Computed values

GGA-PBEsol gives monoclinic Cs4As3Cl3 (No. 8) a unit cell volume (20 atoms) of 801.9 Å³.
PET-MAD-S 1.6 (machine-learned potential) gives tetragonal La2CuAu3Sb4 (No. 115) a unit cell volume (Z = 1) of 243.4 Å³.
rVV10 predicts that zinc-blende cadmium selenide (No. 216) has a unit cell volume (8 atoms) of 240.7 Å³.
r²SCAN gives cubic LiNi4Be3 (No. 229) a unit cell volume of 142.9 Å³ and a number of formula units Z of 2.
revPBE+D3 gives hexagonal YGa2 (No. 191) a unit cell volume of 60.21 Å³ and a number of atoms in the cell of 3.
r2SCAN+U gives triclinic ordered W0.5Mo0.5O3 (No. 2) a unit cell volume of 211.0 Å³ and a number of atoms in the cell of 16.
rev-vdW-DF2 predicts that trigonal WSnS2Se2 (No. 156) has a unit cell volume (Z = 1) of 131.6 Å³.
r²SCAN gives Y2PtAg (Amm2) a unit cell volume (8 atoms) of 185.7 Å³.
r²SCAN predicts that triclinic NaNd(SeO4)2 (No. 2) has a unit cell volume of 337.0 Å³ and a number of formula units Z of 2.
GGA-PBE gives BaCa2PbS (P4/mmm) a unit cell volume of 176.5 Å³, a number of atoms in the cell of 5 and a volume per atom of 35.30 Å³.
r²SCAN predicts that hexagonal RbScO2 (No. 194) has a unit cell volume (8 atoms) of 117.0 Å³.
r²SCAN gives tetragonal LaNiBN (No. 129) a unit cell volume of 103.9 Å³, a number of formula units Z of 2 and a volume per atom of 12.98 Å³.
PET-OMat-S+D3(BJ) (machine-learned potential) predicts that orthorhombic AsTaF8 (No. 65) has a unit cell volume of 304.4 Å³ and a number of atoms in the cell of 20.
r2SCAN+D3(BJ) gives HfS2BrCl (P1) a unit cell volume (Z = 2) of 249.3 Å³.
PET-OMAD-S (machine-learned potential) gives monoclinic Ba5SeS3Te (No. 8) a unit cell volume of 691.7 Å³, a number of formula units Z of 2 and a volume per atom of 34.58 Å³.
r²SCAN gives triclinic Al2PAs (No. 1) a unit cell volume of 346.1 Å³ and a number of formula units Z of 4.
r2SCAN+rVV10 gives monoclinic Cs3Ta18W12Sn2Sb4 (No. 12) a unit cell volume (Z = 2) of 1672 Å³ and a volume per atom of 21.43 Å³.
r²SCAN predicts that tetragonal GdHgSn2 (No. 123) has a unit cell volume of 100.2 Å³, a number of atoms in the cell of 4 and a volume per atom of 25.04 Å³.
r²SCAN predicts that cubic TaNiGa (No. 216) has a unit cell volume of 185.1 Å³, a number of formula units Z of 4 and a volume per atom of 15.42 Å³.
GFN1-xTB (tight binding) gives orthorhombic SnGe5 (No. 44) a unit cell volume of 304.8 Å³, a number of atoms in the cell of 12 and a volume per atom of 25.40 Å³.
r²SCAN predicts that monoclinic Ta2NbC2 (No. 15) has a unit cell volume of 259.0 Å³ and a number of formula units Z of 4.
r²SCAN gives orthorhombic Ca2Al3Ge (No. 25) a unit cell volume of 144.5 Å³ and a number of formula units Z of 1.
r²SCAN gives farringtonite Mg3(PO4)2 (P21/c) a unit cell volume of 315.1 Å³ and a number of atoms in the cell of 26.
PET-OMat-S (machine-learned potential) predicts that hexagonal lutetium monotelluride (LuTe) (No. 194) has a unit cell volume of 110.0 Å³ and a number of formula units Z of 2.